1. Al(OH)3 (alumina trihydrate) (P21/c): HSE06 hybrid DFT theoretical monolayer bandgap Eg 6.20 eV
2. LaIr2Ga2 (P4/nmm): r2SCAN meta-GGA magnetic moment 0.00 μB/atom
3. ErNiB4 (I4/mmm): r2SCAN meta-GGA K0 201 GPa
4. Sr2TmRuO6 (P21/c): r2SCAN meta-GGA b-axis hole effective mass 2.1 m_0, a-axis hole mass mh,a 2.3 m_0